DFT results

We ran r2SCAN+rVV10 on ScAsSe2S (Pnma) and found that its unit cell volume (Z = 4) is 478.8 Å³.
When GaZnTlO4 (R3m) is calculated with r2SCAN meta-GGA, the unit cell volume (hexagonal axes, 21 atoms) is 256.6 Å³ and the volume per atom is 12.22 Å³.
We ran DFT (PBEsol) on V2Pt3 (Immm) and found that its unit cell volume is 140.5 Å³ and its number of atoms in the cell is 10.
We ran MACE-MPA-0 (machine-learned potential) on B2 RhAl (Pm-3m) and found that its unit cell volume is 27.03 Å³ and its number of formula units Z is 1.
When GeVF8 (Pmna) is calculated with r2SCAN+U+rVV10, the unit cell volume is 236.4 Å³ and the number of formula units Z is 2.
When CoTlSi (P21/m) is calculated with DFT-LDA, the unit cell volume is 95.46 Å³ and the number of formula units Z is 2.
When NiFe2Hf3 (P4/mmm) is calculated with r2SCAN+rVV10, the unit cell volume is 91.50 Å³, the number of atoms in the cell is 6 and the volume per atom is 15.25 Å³.
When Rh2BaB2 (I4/mmm) is calculated with DFT (PBEsol), the unit cell volume (10 atoms) is 169.8 Å³.
When GaMgPO (Pca21) is calculated with DFT (PBEsol), the unit cell volume is 254.3 Å³, the number of formula units Z is 4 and the volume per atom is 15.90 Å³.
When ThPaN2 (P4/mmm) is calculated with r2SCAN meta-GGA, the unit cell volume (4 atoms) is 64.64 Å³.
We ran HSEsol on PdNi2Nb3Ti6 (Cmmm) and found that its unit cell volume (Z = 2) is 366.2 Å³.
When AlGdCl6 (C2) is calculated with r2SCAN+rVV10, the unit cell volume (Z = 2) is 419.8 Å³ and the volume per atom is 26.24 Å³.
When C (R-3m) is calculated with rev-vdW-DF2, the unit cell volume (hexagonal axes, 12 atoms) is 107.1 Å³.
When CaBa (Fd-3m) is calculated with DFT-LDA, the unit cell volume is 710.7 Å³, the number of atoms in the cell is 16 and the volume per atom is 44.42 Å³.
When In2RaTe4 (Cccm) is calculated with r2SCAN+rVV10, the unit cell volume is 1110 Å³ and the number of atoms in the cell is 28.
When In5Te6 (C2/m) is calculated with MACE-MPA-0 (machine-learned potential), the unit cell volume (22 atoms) is 700.4 Å³.